First-principles data

* Rb2AuCuSe2 (C2/m): r2SCAN+D3(BJ)-ATM+SOC conventional cell volume (12 atoms) 399.5 Å³, volume per atom 33.30 Å³
* K2NaOBr (P4/mmm): r²SCAN conventional cell volume 124.9 Å³, number of formula units Z 1
* Ag5Ni2F12 (C2/m): r2SCAN+U conventional cell volume (Z = 2) 525.2 Å³
* HfSnSi4O12 (C2/c): r²SCAN conventional cell volume (72 atoms) 925.9 Å³
* BaAl4 (I4/mmm): vdW-DF-C09 conventional cell volume (Z = 2) 232.5 Å³, volume per atom 23.25 Å³
* RuNi2Ga (Fm-3m): GGA-PBEsol conventional cell volume (16 atoms) 192.7 Å³
* Zr3Te2 (I4/mmm): rev-vdW-DF2 conventional cell volume (10 atoms) 251.2 Å³
* ScOs2 (P63/mmc): HSE conventional cell volume (Z = 4) 195.6 Å³
* Nb4Ru4C3N (I4mm): r2SCAN+SOC conventional cell volume (24 atoms) 292.4 Å³
* CsAgI2 (P4/nmm): r2SCAN+D4 conventional cell volume (8 atoms) 339.3 Å³, volume per atom 42.41 Å³
* Ni4Ru2Rh (I4/mmm): r²SCAN conventional cell volume (14 atoms) 166.7 Å³, volume per atom 11.91 Å³
* Ca3PdBi2 (Pnma): r²SCAN conventional cell volume 701.8 Å³, number of formula units Z 4, volume per atom 29.24 Å³
* 1T-titanium(IV) selenide: r2SCAN+rVV10 conventional cell volume (3 atoms) 66.15 Å³, volume per atom 22.05 Å³
* In2Ni2Te (P-6m2): DFT-LDA conventional cell volume (Z = 1) 95.24 Å³
* BaIrCuGa (R3m): r²SCAN conventional cell volume (hexagonal axes, 12 atoms) 274.9 Å³
* Cs2HF (R-3m): GGA-PBEsol conventional cell volume (hexagonal axes, Z = 3) 339.5 Å³
* InAl2N3 (I-4m2): PET-OMat-S (machine-learned potential) conventional cell volume 147.1 Å³, number of formula units Z 2, volume per atom 12.26 Å³
* Ca3Ni4Ge4 (Immm): r²SCAN conventional cell volume 372.0 Å³, number of formula units Z 2
* CdLa2 (Cmcm): rev-vdW-DF2 conventional cell volume (Z = 4) 395.7 Å³
* Sb2AsSe2 (C2/m): r2SCAN+D3(BJ) conventional cell volume (Z = 4) 528.4 Å³, volume per atom 26.42 Å³
* aluminium antimonide (AlSb) (P63/mmc): r²SCAN conventional cell volume (Z = 2) 93.44 Å³
* SrAgPO4 (I-4): r2SCAN+D3(BJ) conventional cell volume 242.0 Å³, number of formula units Z 2, volume per atom 17.29 Å³
* ordered Hf0.5Zr0.5O2 (R-3m): r²SCAN conventional cell volume (hexagonal axes) 195.8 Å³, number of atoms in the cell 18
* SnIrSe3 (P21/m): r2SCAN+rVV10 conventional cell volume 229.7 Å³, number of atoms in the cell 10
* strontium hexafluorogermanate (SrGeF6) (Fm-3m): GGA-PBEsol conventional cell volume (Z = 4) 593.3 Å³
* Sr2ZrHfO6 (Cm): GGA-PBEsol conventional cell volume (20 atoms) 279.3 Å³
* MgSnP2O8 (C2/m): MACE-MPA-0 (machine-learned potential) conventional cell volume (24 atoms) 287.3 Å³
* La6CoIn2 (Amm2): r²SCAN conventional cell volume (18 atoms) 566.8 Å³
* ReNF3 (I-4): r2SCAN+rVV10 conventional cell volume 564.8 Å³, number of atoms in the cell 40
* carbon (C) (Fd-3m): GGA-PBE conventional cell volume (8 atoms) 45.52 Å³, volume per atom 5.690 Å³
* ordered Sn0.5Ge0.5O2 (I41md): GGA-PBE conventional cell volume 269.3 Å³, number of atoms in the cell 24
* AlIn2N3 (P-6m2): PBE+D3(BJ) conventional cell volume 217.2 Å³, number of formula units Z 2